First-principles data

r2SCAN+U predicts that FeCuCs<sub>2</sub>F<sub>6</sub> (I4/mmm) has a unit cell volume (20 atoms) of 342.4 Å³. GGA-PBE predicts that BeLiH<sub>3</sub> (C2/c) has a unit cell volume (Z = 8) of 314.8 Å³. r²SCAN predicts that GaBO<sub>3</sub> (Cmcm) has a unit cell volume of 179.6 Å³ and a number of atoms in the cell of 20. optB86b-vdW predicts that SnAuPdSc (F-43m) has a unit cell volume of 294.6 Å³ and a number of atoms in the cell of 16. r²SCAN predicts that LaB<sub>3</sub>C<sub>3</sub> (Cmme) has a unit cell volume (Z = 4) of 330.4 Å³. GGA-PBEsol gives Be<sub>5</sub>CdSb<sub>4</sub> (P-42m) a unit cell volume (Z = 1) of 205.8 Å³ and a volume per atom of 20.58 Å³. r²SCAN gives GaBaGeH (P3m1) a unit cell volume (4 atoms) of 85.12 Å³ and a volume per atom of 21.28 Å³. r²SCAN gives Sn<sub>7</sub>Ir<sub>2</sub>Ca (I4/mmm) a unit cell volume (Z = 2) of 468.5 Å³. GGA-PBEsol gives ZnMgO<sub>2</sub> (R-3m) a unit cell volume (hexagonal axes) of 114.3 Å³ and a number of formula units Z of 3. MACE-MPA-0 (machine-learned potential) gives PbGa<sub>2</sub>BaO<sub>6</sub> (R-3) a unit cell volume (hexagonal axes, 30 atoms) of 487.0 Å³. r²SCAN gives Lu<sub>3</sub>CsF<sub>10</sub> (P-6m2) a unit cell volume of 237.0 Å³ and a number of atoms in the cell of 14. r²SCAN predicts that HgLi<sub>8</sub> (I4/mmm) has a unit cell volume (Z = 2) of 333.4 Å³.